First-principles data

According to r²SCAN, tetragonal Mg₃MoPd₁₂ (#123) has a principal EFG component Vzz at the Mo site of 1.37 ×10²¹ V/m², an electric field gradient asymmetry η at the molybdenum nucleus of 0.00, a size of the Mo NMR quadrupolar coupling CQ of 0.727 MHz and a maximum molybdenum nuclear quadrupole resonance (NQR) frequency of 0.218 MHz.
According to r²SCAN, tetragonal Hf₃Ni₁₂Zn (#123) has a principal EFG component Vzz at the Zn site of -0.06 ×10²¹ V/m², an electric field gradient asymmetry η at the zinc nucleus of 0.00, a size of the Zn NMR quadrupolar coupling CQ of 0.182 MHz and a maximum zinc nuclear quadrupole resonance (NQR) frequency of 0.054 MHz.
According to r²SCAN, hexagonal CePdP (#194) has an average Bader volume of Ce of 19.9 Å^3, an average Bader volume of Pd of 20.0 Å^3 and an average Bader volume of P of 21.4 Å^3.
According to r2SCAN+rVV10 and r2SCAN, Cu3TaTe2Se2 (Cmm2) has a Fröhlich electron-phonon coupling parameter for holes of 0.073, a polaronic binding energy of a hole of 1.8 meV, a polaron effective mass mp* (holes) of 0.45 m_e and an average LO phonon energy of 25 meV.
At the vdW-DF-cx level, Rb2ThSnS4 (P2/m) (remark: doubtful) shows a mh* (harmonic average over directions) of 0.555 m_e.
According to r2SCAN+rVV10, monoclinic Ba₂YAg₅Se₆ (#12) (for T = 300 K) has a wavenumber below which modes carry 50% of the heat in a polycrystal with 100 nm grains of 34 1/cm and a wavenumber below which modes carry 90% of the heat in a polycrystal with 100 nm grains of 109 1/cm.
At the r2SCAN+rVV10 level, monoclinic KLiBaBr₄ (#11) shows a principal EFG component Vzz at the K site of -1.09 ×10²¹ V/m², an electric field gradient asymmetry η at the potassium nucleus of 0.50, a size of the K NMR quadrupolar coupling CQ of 1.59 MHz, a maximum potassium nuclear quadrupole resonance (NQR) frequency of 0.827 MHz, a principal EFG component Vzz at the Li site of -0.034 ×10²¹ V/m² and an electric field gradient asymmetry η at the lithium nucleus of 0.35.
At the r2SCAN shifted to the HSE06 gap level, monoclinic Ba₃PaPu₂O₉ (#12) shows a calculated energy difference ΔE (absorption onset minus band gap) of 0.00 eV, a direct absorption onset at α = 10 μm⁻¹ of 0.92 eV and a theoretical maximum power conversion efficiency of a 0.5 μm thick solar cell from direct absorption of 18.3 %.